DFT results

| Formula | Symmetry | Method | Volume of the unit cell (18 atoms) [Å³] |
|---|---|---|---|
| monoclinic V₂SiO₆ | #11 | r2SCAN+U | 196.0 |